Calculated properties

Formula & Symmetry & Functional & Result \\
\hline
ScTiCu & #129 & r²SCAN & unscreened plasma energy of free electrons 3.78 eV; least unscreened plasma energy over polarisations 2.70 eV; lowest plasmon 13.90 eV; plasmonic quality −ε1/ε2 at 633 nm 0.22; sunlight absorbed by an opaque piece 41 %; daylight through a 10 nm film 28 % \\
Sc2Sn & #194 & r²SCAN & unscreened plasma energy of free electrons 2.57 eV; least unscreened plasma energy over polarisations 2.34 eV; lowest plasmon 14.46 eV; sunlight absorbed by an opaque piece 51 %; daylight through a 10 nm film 24 %; width of hyperbolic range 0.00 eV \\
Zr4Ta3 & #139 & r²SCAN & unscreened plasma energy of free electrons 5.10 eV; least unscreened plasma energy over polarisations 3.40 eV; lowest plasmon 18.54 eV; plasmonic quality −ε1/ε2 at 633 nm 0.57; sunlight absorbed by an opaque piece 34 %; daylight through a 10 nm film 35 % \\
La6Ag5Sn & #71 & r²SCAN & unscreened plasma energy of free electrons 2.60 eV; least unscreened plasma energy over polarisations 2.41 eV; lowest plasmon 11.10 eV; plasmonic quality −ε1/ε2 at 633 nm 0.35; sunlight absorbed by an opaque piece 42 %; daylight through a 10 nm film 37 % \\
UNi4In & F-43m & r²SCAN & unscreened plasma energy of free electrons 2.09 eV; lowest plasmon 14.62 eV; sunlight absorbed by an opaque piece 44 %; daylight through a 10 nm film 21 %; mean interband ε2 from 800 to 2500 nm 41 \\
MoIr2Al8 & #71 & r²SCAN & unscreened plasma energy of free electrons 2.79 eV; least unscreened plasma energy over polarisations 1.36 eV; lowest plasmon 19.45 eV; sunlight absorbed by an opaque piece 55 %; daylight through a 10 nm film 29 %; width of hyperbolic range 0.21 eV \\
AuGe2Se2 & #12 & r²SCAN+rVV10 & unscreened plasma energy of free electrons 2.26 eV; least unscreened plasma energy over polarisations 1.10 eV; lowest plasmon 16.41 eV; sunlight absorbed by an opaque piece 59 %; daylight through a 10 nm film 30 %; width of hyperbolic range 0.19 eV \\
NaBa2Ag2 & #127 & r²SCAN & unscreened plasma energy of free electrons 2.67 eV; least unscreened plasma energy over polarisations 2.61 eV; plasmonic quality −ε1/ε2 at 633 nm 0.75; sunlight absorbed by an opaque piece 41 % \\
Mg6AgZn & #139 & r²SCAN & unscreened plasma energy of free electrons 7.08 eV; least unscreened plasma energy over polarisations 6.84 eV; lowest plasmon 10.73 eV; plasmonic quality −ε1/ε2 at 633 nm 2.0; sunlight absorbed by an opaque piece 14 %; daylight through a 10 nm film 19 % \\
BaSc2Bi2 & #139 & r²SCAN+rVV10 & unscreened plasma energy of free electrons 2.36 eV; least unscreened plasma energy over polarisations 2.20 eV; lowest plasmon 11.06 eV; sunlight absorbed by an opaque piece 65 %; daylight through a 10 nm film 43 %; width of hyperbolic range 0.00 eV \\
NiPd2S2 & #72 & r²SCAN & unscreened plasma energy of free electrons 3.39 eV; least unscreened plasma energy over polarisations 3.22 eV; lowest plasmon 20.07 eV; plasmonic quality −ε1/ε2 at 633 nm 0.15; sunlight absorbed by an opaque piece 39 %; daylight through a 10 nm film 24 % \\
RbAcAu2Sb2 & #164 & r²SCAN+rVV10 & unscreened plasma energy of free electrons 1.65 eV; least unscreened plasma energy over polarisations 0.16 eV; lowest plasmon 11.44 eV; sunlight absorbed by an opaque piece 60 %; daylight through a 10 nm film 46 %; width of hyperbolic range 0.00 eV \\
alpha-Pr & - & r²SCAN & unscreened plasma energy of free electrons 4.10 eV; least unscreened plasma energy over polarisations 3.86 eV; lowest plasmon 10.89 eV; plasmonic quality −ε1/ε2 at 633 nm 0.39; sunlight absorbed by an opaque piece 32 %; daylight through a 10 nm film 20 % \\
Ca2Ag2Zn15 & R-3m & r²SCAN & unscreened plasma energy of free electrons 5.17 eV; least unscreened plasma energy over polarisations 4.61 eV; lowest plasmon 11.45 eV; plasmonic quality −ε1/ε2 at 633 nm 0.62; sunlight absorbed by an opaque piece 26 %; daylight through a 10 nm film 18 % \\
Sr3Ag4Al2 & #12 & r²SCAN & unscreened plasma energy of free electrons 3.19 eV; least unscreened plasma energy over polarisations 2.43 eV; lowest plasmon 8.53 eV; plasmonic quality −ε1/ε2 at 633 nm 0.60; sunlight absorbed by an opaque piece 34 %; daylight through a 10 nm film 32 % \\
Y5SiSe5 & #12 & r²SCAN+rVV10 & unscreened plasma energy of free electrons 2.90 eV; least unscreened plasma energy over polarisations 2.57 eV; lowest plasmon 1.08 eV; width of clear window above plasmon 0.26 eV; sunlight absorbed by an opaque piece 70 %; daylight through a 10 nm film 63 % \\
Ru2Rh3Pt & Cmcm & r²SCAN & unscreened plasma energy of free electrons 5.83 eV; least unscreened plasma energy over polarisations 4.86 eV; lowest plasmon 9.51 eV; plasmonic quality −ε1/ε2 at 633 nm 0.96; sunlight absorbed by an opaque piece 19 %; daylight through a 10 nm film 10 % \\
HfPd8Ga2 & C2/m & r²SCAN & unscreened plasma energy of free electrons 3.88 eV; least unscreened plasma energy over polarisations 3.47 eV; plasmonic quality −ε1/ε2 at 633 nm 0.07; sunlight absorbed by an opaque piece 40 %; daylight through a 10 nm film 24 %; width of hyperbolic range 0.00 eV \\
ScMgRh2 & #123 & r²SCAN & unscreened plasma energy of free electrons 5.60 eV; least unscreened plasma energy over polarisations 5.47 eV; lowest plasmon 9.51 eV; plasmonic quality −ε1/ε2 at 633 nm 0.04; sunlight absorbed by an opaque piece 40 %; daylight through a 10 nm film 27 % \\
Hf2CrRh & P4/mmm & r²SCAN & unscreened plasma energy of free electrons 3.77 eV; least unscreened plasma energy over polarisations 2.79 eV; lowest plasmon 13.22 eV; sunlight absorbed by an opaque piece 43 %; daylight through a 10 nm film 27 %; width of hyperbolic range 0.00 eV \\
AgMnSeF2 & #123 & r²SCAN & unscreened plasma energy of free electrons 4.33 eV; least unscreened plasma energy over polarisations 2.75 eV; lowest plasmon 2.17 eV; width of clear window above plasmon 0.92 eV; plasmonic quality −ε1/ε2 at 633 nm 1.0; sunlight absorbed by an opaque piece 49 % \\
Sr3Pd2Ag4 & #12 & r²SCAN & unscreened plasma energy of free electrons 4.69 eV; least unscreened plasma energy over polarisations 3.67 eV; lowest plasmon 6.93 eV; plasmonic quality −ε1/ε2 at 633 nm 0.18; sunlight absorbed by an opaque piece 44 %; daylight through a 10 nm film 36 % \\
Ti3Ru4Zn & #123 & r²SCAN & unscreened plasma energy of free electrons 4.91 eV; least unscreened plasma energy over polarisations 4.83 eV; lowest plasmon 11.42 eV; sunlight absorbed by an opaque piece 44 %; daylight through a 10 nm film 12 %; width of hyperbolic range 0.00 eV \\
Mg12In3Al & #123 & r²SCAN & unscreened plasma energy of free electrons 7.56 eV; least unscreened plasma energy over polarisations 7.39 eV; lowest plasmon 11.56 eV; plasmonic quality −ε1/ε2 at 633 nm 1.7; sunlight absorbed by an opaque piece 16 %; daylight through a 10 nm film 18 % \\
Sc2NiCuGa4 & Amm2 & r²SCAN & unscreened plasma energy of free electrons 3.48 eV; least unscreened plasma energy over polarisations 2.58 eV; lowest plasmon 14.69 eV; sunlight absorbed by an opaque piece 45 %; daylight through a 10 nm film 22 %; width of hyperbolic range 0.00 eV \\
Y3Ir2In3 & P-62m & r²SCAN & unscreened plasma energy of free electrons 3.88 eV; least unscreened plasma energy over polarisations 3.38 eV; lowest plasmon 13.93 eV; plasmonic quality −ε1/ε2 at 633 nm 0.36; sunlight absorbed by an opaque piece 36 %; daylight through a 10 nm film 28 % \\
Ca2Zn3In5 & #72 & r²SCAN & unscreened plasma energy of free electrons 4.95 eV; least unscreened plasma energy over polarisations 3.50 eV; lowest plasmon 11.53 eV; plasmonic quality −ε1/ε2 at 633 nm 0.14; sunlight absorbed by an opaque piece 37 %; daylight through a 10 nm film 16 % \\
Zr4Ni2In5 & #10 & r²SCAN & unscreened plasma energy of free electrons 2.84 eV; least unscreened plasma energy over polarisations 2.18 eV; lowest plasmon 14.04 eV; sunlight absorbed by an opaque piece 44 %; daylight through a 10 nm film 21 %; width of hyperbolic range 0.00 eV \\
Sc5Ni4Ag & #123 & r²SCAN & unscreened plasma energy of free electrons 5.72 eV; least unscreened plasma energy over polarisations 5.46 eV; lowest plasmon 12.58 eV; plasmonic quality −ε1/ε2 at 633 nm 0.13; sunlight absorbed by an opaque piece 41 %; daylight through a 10 nm film 49 % \\
Y2MnAuC & #123 & r²SCAN & unscreened plasma energy of free electrons 3.13 eV; least unscreened plasma energy over polarisations 3.02 eV; lowest plasmon 13.48 eV; sunlight absorbed by an opaque piece 50 %; daylight through a 10 nm film 31 %; width of hyperbolic range 0.00 eV \\
CaAuGe & #62 & r²SCAN & unscreened plasma energy of free electrons 2.76 eV; least unscreened plasma energy over polarisations 1.56 eV; lowest plasmon 12.97 eV; sunlight absorbed by an opaque piece 50 %; daylight through a 10 nm film 26 %; width of hyperbolic range 0.04 eV \\
Zr8Co2Pt & C2/m & r²SCAN & unscreened plasma energy of free electrons 2.25 eV; least unscreened plasma energy over polarisations 2.07 eV; lowest plasmon 15.71 eV; sunlight absorbed by an opaque piece 41 %; daylight through a 10 nm film 20 %; width of hyperbolic range 0.00 eV \\